ordered In0.75Al0.25Sb (space group P4/mmm) / DFT-r2SCAN (remark: doubtful) / mean density of states in a window of roughly ±0.2 eV centred on EF: 0.515 states/eV per atom
CrV2ZnN (space group P4/mmm) / PBEsol+SOC / mean density of states in a window of roughly ±0.2 eV centred on EF: 1.193 states/eV per atom / largest orbital moment magnitude on any atom: 0.008 μ_B
Sr2MgZn (space group P4/mmm), +3.38% shear strain between [100] and [001] / DFT (LDA) / mean density of states in a window of roughly ±0.2 eV centred on EF: 0.766 states/eV per atom / avg. Fermi velocity vF: 4.138 10⁵ m/s
Sc5SbTe4 (space group Immm) / DFT-PBEsol / mean density of states in a window of roughly ±0.2 eV centred on EF: 0.641 states/eV per atom
W4Ir2PtAg (space group Pmm2) / DFT-r2SCAN / mean density of states in a window of roughly ±0.2 eV centred on EF: 0.498 states/eV per atom
Fe3Co (space group Immm), (010) in-plane biaxial strain of +4.5%, no out-of-plane cell relaxation / DFT-r2SCAN / mean density of states in a window of roughly ±0.2 eV centred on EF: 0.405 states/eV per atom / avg. Fermi velocity vF: 5.275 10⁵ m/s / spin polarization P close to the Fermi level: -32.52 % / highest spin magnetic moment among all atomic sites: 2.995 μ_B / elastic strain energy: 53.86 meV atom⁻¹ / direction-averaged in-plane stress σip (positive for tension): 14.92 GPa
HgSbAs (space group P3m1), (11-20) facet, film thickness 21.8 Å / r2SCAN+SOC / mean density of states in a window of roughly ±0.2 eV centred on EF: 0.198 states/eV per atom
ScHfRhCo (space group F-43m), (110) facet, film thickness 6.7 Å / DFT-PBEsol (remark: doubtful) / mean density of states in a window of roughly ±0.2 eV centred on EF: 0.657 states/eV per atom
Ta2FeIr3 (space group Cmmm), at the lattice parameters of V2FeIr3 / r2SCAN+rVV10 / mean density of states in a window of roughly ±0.2 eV centred on EF: 0.401 states/eV per atom
YZr2N3 (space group I4/mmm) / optB88-vdW / mean density of states in a window of roughly ±0.2 eV centred on EF: 0.274 states/eV per atom
Ti4AlC2Se (space group P-6m2) / DFT-r2SCAN / mean density of states in a window of roughly ±0.2 eV centred on EF: 0.248 states/eV per atom
Ta2RuAl (space group Immm), at the lattice parameters of Mo2RuAl / DFT-r2SCAN / mean density of states in a window of roughly ±0.2 eV centred on EF: 0.581 states/eV per atom / avg. Fermi velocity vF: 4.417 10⁵ m/s / free-carrier plasma energy averaged over all directions: 5.081 eV / orientationally averaged ρλ figure of merit: 9.989 10⁻¹⁶ Ω m²
TiNbSb (space group P4/nmm) / DFT-PBEsol / mean density of states in a window of roughly ±0.2 eV centred on EF: 0.596 states/eV per atom / Voigt–Reuss–Hill shear modulus: 82.30 GPa / aggregate Young's modulus Y (VRH): 208.3 GPa / C11: 230.0 GPa / C12: 103.8 GPa / C13: 92.09 GPa
Mo4AlRuN2 (space group P-6m2), -0.5% uniaxial strain along [11-20] / MS1 / mean density of states in a window of roughly ±0.2 eV centred on EF: 0.611 states/eV per atom
BaRhSeO6 (space group P312), at the lattice parameters of BaRhTeO6 / DFT-PBEsol (remark: doubtful: the average over energy may be far from the value at the Fermi level itself, and can even change the other way) / mean density of states in a window of roughly ±0.2 eV centred on EF: 0.540 states/eV per atom
TiPt6Pd (space group P4/mmm), +2% biaxial strain in the (001) plane, other dimensions held / DFT-r2SCAN / mean density of states in a window of roughly ±0.2 eV centred on EF: 0.912 states/eV per atom / elastic strain energy: 19.05 meV atom⁻¹ / direction-averaged in-plane stress σip (positive for tension): 9.514 GPa
Ta2PtPd4 (space group C2/m), (100) surface, 4.4 Å film / r2SCAN+rVV10+SOC (remark: doubtful) / mean density of states in a window of roughly ±0.2 eV centred on EF: 0.583 states/eV per atom
Ti4ZnInC2 (space group P-6m2) / SOGGA / mean density of states in a window of roughly ±0.2 eV centred on EF: 0.616 states/eV per atom
L10 NiFe (space group P4/mmm) / DFT (LDA) / mean density of states in a window of roughly ±0.2 eV centred on EF: 0.824 states/eV per atom / avg. Fermi velocity vF: 3.567 10⁵ m/s / spin polarization P close to the Fermi level: 1.34 % / highest spin magnetic moment among all atomic sites: 2.258 μ_B [experimental value: Fe0.5Ni0.5 (alloy, Fm-3m): ordered moment 2.54 μB (single crystal, for Fe, 300 K, disordered, neutron scattering)]
Sc2AlSi2 (space group Immm) / DFT-PBEsol / mean density of states in a window of roughly ±0.2 eV centred on EF: 0.504 states/eV per atom / Voigt–Reuss–Hill shear modulus: 71.04 GPa / aggregate Young's modulus Y (VRH): 174.3 GPa / free-carrier plasma energy averaged over all directions: 4.215 eV / orientationally averaged ρλ figure of merit: 14.34 10⁻¹⁶ Ω m² / Poisson's ratio (Hill): 0.227
TiPdSi2 (space group Pmn2_1) / DFT-PBEsol / mean density of states in a window of roughly ±0.2 eV centred on EF: 0.414 states/eV per atom / Voigt–Reuss–Hill shear modulus: 48.45 GPa / aggregate Young's modulus Y (VRH): 132.1 GPa / Poisson's ratio (Hill): 0.363 / longitudinal sound speed in the polycrystalline material: 6.035 km s⁻¹ / transverse wave speed cT in a polycrystalline solid: 2.796 km s⁻¹
Ta5Pt (space group Cmmm) / WC / mean density of states in a window of roughly ±0.2 eV centred on EF: 0.763 states/eV per atom
BaLaAuO4 (space group I4mm) / DFT-PBEsol / mean density of states in a window of roughly ±0.2 eV centred on EF: 0.381 states/eV per atom
Hf2FeCo6 (space group C2/m) / PBEsol+SOC / mean density of states in a window of roughly ±0.2 eV centred on EF: 1.350 states/eV per atom / highest spin magnetic moment among all atomic sites: 1.886 μ_B / largest orbital moment magnitude on any atom: 0.073 μ_B
La3NiN3 (space group P4/mmm) / DFT-PBEsol / mean density of states in a window of roughly ±0.2 eV centred on EF: 0.372 states/eV per atom / Voigt–Reuss–Hill shear modulus: 57.11 GPa / aggregate Young's modulus Y (VRH): 149.2 GPa / C11: 208.2 GPa / C12: 88.76 GPa / C13: 69.10 GPa
Sc4P3S (space group Cmmm), under biaxial strain of +1.6% in the (100) plane / DFT-r2SCAN / mean density of states in a window of roughly ±0.2 eV centred on EF: 0.220 states/eV per atom / elastic strain energy: 6.421 meV atom⁻¹ / direction-averaged in-plane stress σip (positive for tension): 3.359 GPa
HfZrNi2Au (space group Cmmm) / BEEF-vdW / mean density of states in a window of roughly ±0.2 eV centred on EF: 0.653 states/eV per atom
LaTiAu2Ga (space group I-4m2) / HISS / mean density of states in a window of roughly ±0.2 eV centred on EF: 0.441 states/eV per atom / Voigt–Reuss–Hill shear modulus: 33.21 GPa / aggregate Young's modulus Y (VRH): 89.96 GPa / C11: 137.1 GPa / C12: 87.91 GPa / C13: 86.09 GPa
Eu2O3 (space group P-3m1), at the lattice parameters of Lu2O3 / TM / mean density of states in a window of roughly ±0.2 eV centred on EF: 1.247 states/eV per atom / spin polarization P close to the Fermi level: 100 % / highest spin magnetic moment among all atomic sites: 5.933 μ_B
TaMo2Pt (space group Ama2) / DFT-HSE06 / mean density of states in a window of roughly ±0.2 eV centred on EF: 0.672 states/eV per atom
BaSr2Mg2In2 (space group R-3m) / AM05 / mean density of states in a window of roughly ±0.2 eV centred on EF: 0.439 states/eV per atom
ScZr2Rh4Zn (space group R-3m), (11-20) surface, 11.2 Å film / DFT-HSE06 / mean density of states in a window of roughly ±0.2 eV centred on EF: 0.480 states/eV per atom